We ran r2SCAN meta-GGA on CuAgZn2 (P4/mmm, #123) and found that its nearest neighbours (Ag–Zn) is 2.67 Å and its nearest neighbours (Cu–Zn) is 2.67 Å. We ran r2SCAN+rVV10 on Y2Au2Bi (P4/mbm, #127) and found that its nearest neighbours (Au–Au) is 2.78 Å, its nearest neighbours (Y–Au) is 3.01 Å and its nearest neighbours (Au–Bi) is 3.08 Å. When Cs2AsH (Cmcm, #63) is calculated with r2SCAN+rVV10, the nearest neighbours (As–H) is 1.54 Å and the nearest neighbours (Cs–H) is 3.17 Å. We ran r2SCAN+U+rVV10 on MoOBr3 (P21/c) and found that its nearest neighbours (Mo–O) is 1.72 Å and its nearest neighbours (Mo–Br) is 2.44 Å. We ran r2SCAN+rVV10 on HgPaI6 (C2/m) and found that its nearest neighbours (Hg–I) is 2.97 Å and its nearest neighbours (Pa–I) is 2.98 Å. When Ru3S8 (R-3) is calculated with r2SCAN meta-GGA, the nearest neighbours (S–S) is 2.08 Å and the nearest neighbours (Ru–S) is 2.34 Å. When CePu4Co3 (P4/mbm, #127) is calculated with r2SCAN meta-GGA, the nearest neighbours (Ce–Co) is 2.43 Å and the nearest neighbours (Pu–Co) is 2.71 Å. When Y2Pd5Ag (Pbam) is calculated with r2SCAN meta-GGA, the nearest neighbours (Pd–Ag) is 2.86 Å, the nearest neighbours (Y–Pd) is 2.86 Å and the nearest neighbours (Pd–Pd) is 2.89 Å. We ran r2SCAN meta-GGA on YTi2 (Cmcm, #63) and found that its nearest neighbours (Ti–Ti) is 2.74 Å and its nearest neighbours (Y–Ti) is 3.21 Å. We ran r2SCAN+U+rVV10 on Sr3Fe2O5Br2 (I4/mmm) and found that its nearest neighbours (Fe–O) is 1.87 Å, its nearest neighbours (Sr–O) is 2.53 Å and its nearest neighbours (Sr–Br) is 3.12 Å. When Sr3Ni4Sb4 (I-43m, #217) is calculated with r2SCAN meta-GGA, the nearest neighbours (Ni–Sb) is 2.52 Å and the nearest neighbours (Sr–Sb) is 3.25 Å. We ran r2SCAN meta-GGA on Ca2Zn3 (Cmcm) and found that its nearest neighbours (Zn–Zn) is 2.52 Å and its nearest neighbours (Ca–Zn) is 3.09 Å. When La6Sb5S (C2/m) is calculated with r2SCAN+rVV10, the nearest neighbours (La–S) is 3.13 Å and the nearest neighbours (La–Sb) is 3.21 Å. We ran r2SCAN meta-GGA on TaNiRhGa (I-4m2) and found that its nearest neighbours (Ni–Ga) is 2.66 Å, its nearest neighbours (Ta–Ni) is 2.66 Å and its nearest neighbours (Ta–Rh) is 2.66 Å. We ran r2SCAN+rVV10 on CaLaTe2 (R-3m, #166) and found that its nearest neighbours (Ca–Te) is 3.15 Å and its nearest neighbours (La–Te) is 3.25 Å. We ran r2SCAN+rVV10 on Ac2GeBr2 (P-3m1) and found that its nearest neighbours (Ac–Ge) is 3.19 Å and its nearest neighbours (Ac–Br) is 3.20 Å. We ran r2SCAN meta-GGA on Y2Pd5Ge2 (P4/mmm, #123) and found that its nearest neighbours (Ge–Ge) is 2.42 Å, its nearest neighbours (Pd–Ge) is 2.46 Å, its nearest neighbours (Pd–Pd) is 2.92 Å, its nearest neighbours (Y–Pd) is 2.92 Å and its nearest neighbours (Y–Ge) is 3.20 Å. We ran r2SCAN+rVV10 on Cu2TcI6 (R-3, #148) and found that its nearest neighbours (Cu–I) is 2.51 Å and its nearest neighbours (Tc–I) is 2.74 Å. We ran r2SCAN meta-GGA on Cs2Sb3O(PO4)3 (P-1, #2) and found that its nearest neighbours (P–O) is 1.50 Å, its nearest neighbours (Sb–O) is 1.96 Å and its nearest neighbours (Cs–O) is 3.01 Å. We ran r2SCAN meta-GGA on La2AuGa7 (P-4m2, #115) and found that its nearest neighbours (Ga–Ga) is 2.47 Å, its nearest neighbours (Au–Ga) is 2.60 Å and its nearest neighbours (La–Ga) is 3.34 Å. When SrCa2F6 (I4/mmm, #139) is calculated with r2SCAN meta-GGA, the nearest neighbours (Ca–F) is 2.38 Å and the nearest neighbours (Sr–F) is 2.47 Å. We ran r2SCAN meta-GGA on Cu2AsO4 (I41/amd, #141) and found that its nearest neighbours (As–O) is 1.71 Å and its nearest neighbours (Cu–O) is 2.00 Å. We ran r2SCAN meta-GGA on Zr3Co5B2 (P4/mbm, #127) and found that its nearest neighbours (Co–B) is 2.10 Å, its nearest neighbours (Zr–B) is 2.65 Å and its nearest neighbours (Zr–Co) is 2.66 Å. We ran r2SCAN meta-GGA on FeNi14Rh (Amm2) and found that its nearest neighbours (Ni–Ni) is 2.45 Å, its nearest neighbours (Fe–Ni) is 2.48 Å and its nearest neighbours (Ni–Rh) is 2.49 Å. We ran r2SCAN+U on K2Cu3Ge5O14 (P-1) and found that its nearest neighbours (Ge–O) is 1.73 Å, its nearest neighbours (Cu–O) is 1.92 Å and its nearest neighbours (K–O) is 2.72 Å. We ran r2SCAN+rVV10 on AgZnCl3 (C2/c, #15) and found that its nearest neighbours (Zn–Cl) is 2.23 Å and its nearest neighbours (Ag–Cl) is 2.61 Å. When K2NiF4-type La2NiO4 is calculated with r2SCAN+U, the nearest neighbours (Ni–O) is 1.94 Å and the nearest neighbours (La–O) is 2.33 Å. We ran r2SCAN meta-GGA on CaCeH5 (I41md, #109) and found that its nearest neighbours (Ca–H) is 2.35 Å, its nearest neighbours (Ce–H) is 2.35 Å and its nearest neighbours (H–H) is 2.39 Å. We ran r2SCAN meta-GGA on Y4MgNi (C2/c, #15) and found that its nearest neighbours (Y–Ni) is 2.68 Å and its nearest neighbours (Y–Mg) is 3.23 Å. When Sr3Ir4Zn4 (I-43m, #217) is calculated with r2SCAN meta-GGA, the nearest neighbours (Ir–Zn) is 2.45 Å and the nearest neighbours (Sr–Zn) is 3.19 Å. We ran r2SCAN meta-GGA on LaMg5Ag2 (Immm, #71) and found that its nearest neighbours (Mg–Ag) is 2.75 Å and its nearest neighbours (La–Ag) is 3.34 Å. When FeNiGe (P63/mmc) is calculated with r2SCAN meta-GGA, the nearest neighbours (Ni–Ge) is 2.35 Å and the nearest neighbours (Fe–Fe) is 2.54 Å.